DFT results

Formula	Symmetry	System	Theory	Remark	Result
tetragonal ZrCuSi₂	P4/nmm	-	DFT (r2SCAN)	-	interband ε2 (0.5 eV) 28; interband ε2 (0.75 eV) 22; interband ε2 (1 eV) 24; interband ε2 (1.25 eV) 22; interband ε2 (1.5 eV) 25; interband ε2 (2 eV) 22
triclinic Sr(IO₃)₂	P1̄	-	DFT (r2SCAN)	-	electron density of states mass 3.6 m_e; effective density of conduction states at 300 K 1.7e+20 per cm³; distance to the next conduction band 0.00 eV; hole mass 7.9 m_e; hole density of states mass 9.6 m_e; effective density of valence states at 300 K 7.4e+20 per cm³
orthorhombic Rb₂PtClF₃	Amm2	-	DFT (r2SCAN)	-	electron density of states mass 2.6 m_e; effective density of conduction states at 300 K 1e+20 per cm³; distance to the next conduction band 2.31 eV; hole mass 1.5 m_e; hole density of states mass 8.6 m_e; effective density of valence states at 300 K 6.3e+20 per cm³
monoclinic RbLa(NH₂)₄	C2/c	-	r²SCAN with spin–orbit coupling	-	valence spin splitting 0.00 meV; valence spin splitting coefficient α 0.00 eV Å; conduction spin splitting 0.00 meV; conduction spin splitting coefficient α 0.00 eV Å
rhombohedral Hf₃SbS₈	R3̄m	-	r²SCAN+rVV10	-	plasma frequency 1.99 eV; rms Fermi velocity 4.98 ×10⁵ m/s; resistivity times mean free path 62.5 ×10⁻¹⁶ Ω m²; lowest plasma frequency 0.38 eV; highest plasma frequency 2.43 eV; resistivity times mean free path along best axis 42.2 ×10⁻¹⁶ Ω m²
tetragonal MgIr₄ZnGa₂	P4/mmm	-	DFT (r2SCAN)	-	wavelength (dip in reflectance) 700 nm; reflectance (dip in reflectance) 39 %
NaErSe2	R-3m	-	DFT (r2SCAN)	-	highest phonon frequency 223 cm-1; highest longitudinal phonon frequency at gamma 223 cm-1; mean phonon frequency 130 cm-1; Debye temperature of the mean phonon frequency 249 K; widest phonon gap 0 cm-1; zero point energy 24.2 meV/atom
V6WMo3	P21/m	-	DFT (r2SCAN)	-	net spin moment (with spin-orbit coupling) 1.42 μB per formula unit
monoclinic IrSbAs	P2₁/c	S dopant on an As site, in the growth that favours it most	r²SCAN with HSE06 band edges	further charges may be stable	formation energy with Fermi level in mid gap 0.57 eV
tetragonal Cs₂InCl₅	P4/mmm	-	HSE06+BSE	-	binding energy of the lowest direct exciton 1.354 eV; refractive index at 589 nm with excitons 1.790
LaCo2Ir2B4	P-4	(100) surface	DFT (r2SCAN)	-	surface energy 1.6 J/m²
La5Ag4In	P4/mmm	-	DFT (r2SCAN)	-	field gradient Vzz (In) -8.86 ×10²¹ V/m²; field gradient's asymmetry (In) 0.00; quadrupole coupling size (In) 165 MHz; highest NQR line (In) 27.5 MHz